DFT results

Q: What does derived from AMSET without the carriers' screening of phonons (r2SCAN's bands fitted to HSE06's, with spin-orbit coupling), and from the phonons' Boltzmann equation (r2SCAN) give for alpha-BaZn₂As₂?
A: The peak n-type ZT at 600 K with the lattice thermal conductivity scaled from 300 K is 0.3974.

Task: estimate the derived from AMSET without the carriers' screening of phonons (r2SCAN's bands fitted to HSE06's, with spin-orbit coupling), and from the phonons' Boltzmann equation (r2SCAN) result for Ag2AlBSe4 (I-4).
Answer: peak n-type ZT at 600 K with the lattice thermal conductivity scaled from 300 K 0.53